Computed values

Ca3Bi3As2PS3 in Cm / DFT (PBEsol) / conventional cell volume 592.3 Å³ / number of formula units Z 2 / volume per atom 24.68 Å³
yttrium gold antimonide Y₃Au₃Sb₄ in I4̄3d / PET-MAD-S 1.6 (machine-learned potential) / conventional cell volume (40 atoms) 970.9 Å³ / volume per atom 24.27 Å³
manganese vanadium sulfide MnV₂S₄ in C2/m / r2SCAN meta-GGA / conventional cell volume (Z = 2) 242.9 Å³
Mo2Co3Ni in P-6m2 / r2SCAN meta-GGA (remark: doubtful) / conventional cell volume (Z = 1) 74.93 Å³
Ag2PtI5 in Cm / r²SCAN+rVV10 / conventional cell volume (16 atoms) 501.9 Å³ / volume per atom 31.37 Å³
Al4NPAs2 in R3m / r2SCAN meta-GGA / conventional cell volume (hexagonal axes, 24 atoms) 453.7 Å³
Fe4CoPt3B4 in Amm2 / PET-OMat-S (machine-learned potential) / conventional cell volume (Z = 2) 251.6 Å³
Rh / r2SCAN meta-GGA / conventional cell volume (4 atoms) 55.08 Å³